First-principles data

## VW2Cr (P4/mmm, no. 123)
r2SCAN results
Drude plasma energy ħΩ_p: 6.09 eV
RMS Fermi velocity: 7.28 ×10⁵ m/s
ρλ: 10.3 ×10⁻¹⁶ Ω m²
minimum plasma frequency: 6.04 eV
maximum plasma frequency: 6.21 eV
resistivity–mean free path product along the best axis: 10.2 ×10⁻¹⁶ Ω m²

## SrNi5P3 (Cmcm, no. 63), neutral nickel vacancy (V_Ni), 4a position, fractional coordinates 0, 0, 0, nickel-rich environment
r2SCAN results
formation energy: 0.94 eV

## CdBeTe2 (Cm, no. 8)
r²SCAN+rVV10 and r²SCAN results
frequency of the most intense IR-active phonon: 380 cm^-1
band strength A of the most intense IR absorption: 287 km/mol
total integrated IR intensity: 1153 km/mol
maximum polar-mode LO frequency ωLO: 461 cm^-1

## Pb2CmSbO6 (C2/c, no. 15)
r2SCAN results
Sb–O nearest-neighbor distance: 2.00 Å
dNN(Cm–O): 2.30 Å
Pb–O nearest-neighbor distance: 2.44 Å